First-principles data

Compound & Space group & Functional & Result \\
\hline
β-Hf & - & rev-vdW-DF2 & unit cell volume (2 atoms) 43.88 Å³; volume per atom 21.94 Å³ \\
LiMnCl6 & C2/m & r2SCAN+rVV10 & unit cell volume 353.9 Å³; number of formula units Z 2 \\
Rb2SnO3 (rubidium tin oxide) & #63 & r²SCAN & unit cell volume 459.6 Å³; number of atoms in the cell 24; volume per atom 19.15 Å³ \\
scheelite CaO4W & - & r²SCAN & unit cell volume 311.5 Å³; number of atoms in the cell 24 \\
ReSSe & #160 & rev-vdW-DF2 & unit cell volume (hexagonal axes) 168.5 Å³; number of formula units Z 3 \\
SrSnSe2 (strontium tin selenide) & #166 & r²SCAN & unit cell volume (hexagonal axes) 354.7 Å³; number of formula units Z 3; volume per atom 29.56 Å³ \\
Cu7Si2 (copper silicide) & #164 & PET-OMat-S (machine-learned potential) & unit cell volume 107.9 Å³; number of atoms in the cell 9; volume per atom 11.99 Å³ \\
Cd6S3SeTe2 & #8 & Stillinger-Weber (force field) & unit cell volume (24 atoms) 675.5 Å³ \\